First-principles data

crystal; symmetry; theory; remark; result
Sc2GaY3N6; No. 8; optB88-vdW; -; unit cell volume (24 atoms) 318.6 Å³
VWN2; P-6m2; PET-OMat-S (machine-learned potential); -; "unit cell volume 38.22 Å³; number of atoms in the cell 4; volume per atom 9.555 Å³"
NaLiUO4; No. 26; DFT (r2SCAN); -; "unit cell volume 182.1 Å³; number of formula units Z 2; volume per atom 13.01 Å³"
ScCdInO4; No. 160; SevenNet-l3i5+D3(BJ) (machine-learned potential); -; "unit cell volume (hexagonal axes) 293.1 Å³; number of atoms in the cell 21; volume per atom 13.96 Å³"
CsKLaBiSe4; No. 10; DFT-PBEsol; -; unit cell volume (Z = 1) 261.9 Å³
HfZr3Se8; No. 166; DFT-PBE; -; "unit cell volume (hexagonal axes) 805.8 Å³; number of atoms in the cell 36"
LaAuGa6; P4/mmm; DFT (r2SCAN); -; unit cell volume (Z = 1) 157.3 Å³
CdHgSe2; P-4m2; PET-OMAD-S (machine-learned potential); -; "unit cell volume 113.8 Å³; number of formula units Z 1; volume per atom 28.46 Å³"
MnGa4; No. 229; revTPSS; -; "unit cell volume 168.8 Å³; number of atoms in the cell 10"
SrCu2Si2; No. 139; DFT-PBEsol; -; unit cell volume (Z = 2) 168.2 Å³
Pb2ZrSnO6; No. 38; DFT-PBE; -; unit cell volume (20 atoms) 291.4 Å³
LuScGa4S8; No. 12; hybrid DFT (HSE06); -; unit cell volume (Z = 2) 580.1 Å³
CuMg2AlS4; No. 121; DFT-PBEsol; -; unit cell volume (16 atoms) 323.3 Å³
PbSi3C4; No. 156; optB88-vdW; -; "unit cell volume 101.0 Å³; number of atoms in the cell 8"
La2TlN; No. 63; DFT (r2SCAN); -; "unit cell volume 392.8 Å³; number of formula units Z 4; volume per atom 24.55 Å³"
CdMn3Te4; P-3m1; DFT-PBE; not the ground state; "unit cell volume (8 atoms) 197.7 Å³; volume per atom 24.72 Å³"